Within DFT (r2SCAN), Ca2RhPd3Ge4 in P-4m2 is found to have a shear modulus μ of 36.9 GPa, a tensile modulus of 99.4 GPa, a Poisson's ratio of 0.35, a theoretical density of 7.16 g/cm³, a bulk modulus B of 106 GPa and an A^U of 0.19.